1. rhombohedral WMnMg2O6 (R3, no. 146), evaluated at temperature T = 600 K: r2SCAN+U lattice contribution to the thermal conductivity along a within one grain of size 100 nm 2.5 W m-1 K-1, lattice thermal conductivity along the b axis within a single 100 nm grain 2.5 W m-1 K-1, c-axis lattice thermal conductivity of a single 100 nm grain 2.2 W m-1 K-1
2. monoclinic Ba3Si2As4 (C2/c, no. 15): r2SCAN+rVV10 mean on-site interatomic force constant (IFC) for Ba 64 N/m, mean on-site interatomic force constant (IFC) for Si 178 N/m, mean on-site interatomic force constant (IFC) for As 106 N/m
3. C12H16K2N12O16Zn (C2/m): r2SCAN+rVV10 and r2SCAN ν of the strongest IR band 3137 cm⁻¹, band strength A of the most intense IR absorption 8841 km/mol, IR intensity summed over all modes 60510 km/mol, highest polar LO phonon frequency 3490 cm⁻¹
4. monoclinic HgPb2O2Cl2 (C2/m, no. 12): r2SCAN+rVV10 elastic stiffness C44 23.2 GPa, elastic stiffness C55 9.3 GPa, elastic stiffness C66 12.6 GPa, elastic stiffness C15 5.9 GPa, elastic stiffness C25 0.4 GPa, elastic stiffness C35 0.7 GPa
5. SrZn2Sn2 (C2/m): DFT (r2SCAN) heat of formation -0.4 eV per atom
6. tetragonal CoNb2Ti2 (I4/mmm, no. 139): DFT (r2SCAN) Nb quadrupolar coupling magnitude 13.5 MHz, highest pure quadrupole resonance frequency of niobium 2.25 MHz, Vzz(Co) -4.37 ×10²¹ V/m², EFG asymmetry parameter η at the Co site 0.00, Co quadrupolar coupling magnitude 44.4 MHz, highest pure quadrupole resonance frequency of cobalt 9.52 MHz
7. Pr(ClO3)3·2H2O (P212121): r2SCAN+rVV10 (remark: 4f levels left out) convex hull distance ΔE_hull 76 meV per atom, density ρ 3.11 g/cm³
8. tetragonal SnInMg2Sr (I4mm, no. 107): hybrid DFT (HSE06) lowest q = 0 optical phonon frequency ν_opt (minus sign if imaginary) 72.46 cm⁻¹